Compound	Space group	System	Functional	Result
Mg₂ZnHgTe₄	Amm2	-	PBEsol	electron band mass 0.07 m_0
HoAl₃	R3̄m	-	r2SCAN	worst-axis ρ_0λ 19.5 ×10⁻¹⁶ Ω m²
SrF₂ (111) covered by InN (0001)B, fit 2	-	-	r²SCAN+rVV10 with HSE06 band edges	E_v(InN) - E_v(SrF₂) 4.47 eV; E_c(InN) - E_c(SrF₂) -3.91 eV
SrTaF₇	P2₁/m	-	r2SCAN	B/G 1.89; longitudinal wave speed c_L 4.22 km s⁻¹; sound velocity v_T (shear mode) 2.35 km s⁻¹; Debye sound velocity v_D 2.62 km s⁻¹; Debye temperature (Θ_D) 331 K; minimum lattice thermal conductivity κ_min 0.89 W/(m K)
Ti₄NbNi₅Sn₅	R3m	-	r2SCAN	density of electronic states at ε_F 0.30 per eV per atom
TiVFe₂	Fm3̄m	-	r2SCAN	colour parameter L* 76; redness (a*) 0.00; b* 4; chroma C* 4
Zr₃InN	Cmcm	(130) slab, In-terminated, with 3 Zr beneath	r2SCAN	change in distance of the outermost In atoms from the slab midplane on relaxation 0.07 Å
Ba2ZnF6	I4/mmm	-3% biaxial strain in the (110) plane, other dimensions held	HLE16	theoretical lowest direct bandgap 7.753 eV
Co(SO4)F	P-1	-	r²SCAN+U and HSE06	highest longitudinal-optic (LO) polar mode frequency 1253 1/cm
KTlTiF₆	P312	-	r2SCAN	energy above the ground-state hull 50 meV atom⁻¹; cohesive energy per atom 4.65 eV/atom; crystallographic density D_x 3.91 g/cm^3; heat of formation with spin-orbit effects included -3.194 eV/atom
SnGeO₃	R3̄	positive charge carriers (holes)	r²SCAN + spin-orbit coupling	Seebeck coefficient S at T = 300 K and doping concentration 1e+18 cm⁻³ 411 μV K⁻¹; Seebeck coefficient S at T = 300 K and doping concentration 1e+19 cm⁻³ 220 μV K⁻¹; Seebeck coefficient S at T = 300 K and doping concentration 1e+20 cm⁻³ 73 μV K⁻¹
Bi2Mg4O9	P-3c1	interstitial O	HSE06	(2+/1+) defect level above the top of the valence band 0.24 eV; (2+/1+) defect level below the bottom of the conduction band 2.60 eV; (1+/0) defect level above the top of the valence band 1.21 eV; (1+/0) defect level below the bottom of the conduction band 1.64 eV
YAm₃N₄	Cmmm	-	r2SCAN	theoretical width of the forbidden gap in the insulating spin sub-band 1.37 eV
Cu₃Ga₂(SeO₃)₆	P2₁/c	-	r²SCAN+U	Néel transition temperature 29 K; mean-field critical temperature 83 K; asymptotic Curie temperature -40 K; magnon bandwidth 60 meV; maximum spin wave speed c_max 8.6 km s⁻¹
CrNi₃Pt	C2/m	-	r2SCAN	volume per atom 12.1 A^3/atom
Ti₃Ni₄Si₄	Immm	-	r2SCAN	titanium 3d occupation number per atom 3.0; normalized first moment of the occupied Ti 3d projected density of states about E_F -2.27 eV; nickel 3d occupation number per atom 8.9; normalized first moment of the occupied Ni 3d projected density of states about E_F -2.74 eV; silicon 3p occupation number per atom 3.2; normalized first moment of the occupied Si 3p projected density of states about E_F -4.04 eV
B2 RhZn	-	-	r2SCAN	intensity reflection coefficient at 450 nm 50 %; intensity reflection coefficient at 550 nm 45 %; intensity reflection coefficient at 633 nm 43 %; intensity reflection coefficient at 650 nm 45 %
In₂Ti₃S₆	P1̄	-	HSE06	theoretical minimum vertical gap between the valence and conduction bands 0.61 eV
Cu2NbAs2	P-3m1	-	HSE06	lowest zone-center optical phonon frequency (negative if imaginary) 102.2 1/cm
RaPbF₆	P2₁/c	-	r2SCAN	formation energy per atom -2.94 eV/atom
TiO₂ (100) (P4₂/mnm) covered by cubic ZrO₂ (111)	-	-	r²SCAN+rVV10 with HSE06 band edges	E_v(ZrO₂) - E_v(TiO₂) -0.35 eV; E_c(ZrO₂) - E_c(TiO₂) 1.27 eV
Na₆GaP₃	P1̄	-	r2SCAN	elastic stiffness constant C44 18.4 GPa; elastic stiffness constant C55 16.2 GPa; elastic stiffness constant C66 22.6 GPa; elastic stiffness constant C14 -0.5 GPa; elastic stiffness constant C15 4.7 GPa; elastic stiffness constant C16 0.2 GPa
VF3	Pm-3m	spins parallel	r2SCAN	total magnetic moment per atom 0.50 μB per atom
NaBaTiBiO6	F-43m	-	r2SCAN	volume per atom 13.3 A^3/atom
TiCoSb (110) covered by Sb₂Se₃ (100)	-	-	r²SCAN+rVV10 with HSE06 band edges	E_v(Sb₂Se₃) - E_v(TiCoSb) -0.34 eV; E_c(Sb₂Se₃) - E_c(TiCoSb) -0.40 eV
TlAuSe	Imma	-	r²SCAN+rVV10	worst-axis ρ_0λ 705 ×10⁻¹⁶ Ω m²
HfRhP	Pnma	-	r2SCAN	ε_2 at 0.5 eV excluding the intraband (Drude) term 27; ε_2 at 0.75 eV excluding the intraband (Drude) term 21; ε_2 at 1 eV excluding the intraband (Drude) term 16; ε_2 at 1.25 eV excluding the intraband (Drude) term 21; ε_2 at 1.5 eV excluding the intraband (Drude) term 27; ε_2 at 2 eV excluding the intraband (Drude) term 24
MgAl₂SnSb₄	I4̄	temperature: 600, bands: hse06, carriers: electrons, doping: 19	r²SCAN's bands fitted to HSE06's (with spin-orbit coupling)	E_g used (HSE06+SOC) 0.69 eV
HfZrN	P3m1	-	r2SCAN	intensity reflection coefficient at 450 nm 43 %; intensity reflection coefficient at 550 nm 46 %; intensity reflection coefficient at 633 nm 47 %; intensity reflection coefficient at 650 nm 47 %
Cu₃SiTe	P2₁3	-	r²SCAN+rVV10	volume per atom 17.3 A^3/atom
Tutton salt Tl₂Zn(SeO₄)₂·6H₂O	-	-	r2SCAN	compression modulus 27 GPa
Ba₂Pt₆SnAs	C2/m	-	r2SCAN	Re(ε) at 633 nm 0.56; imaginary part of the dielectric constant at a wavelength of 633 nm 20